Formula  Space group  Theory  Magnetic moment per formula unit [μB]
Ca₄HF₇  Pm  r2SCAN  0.00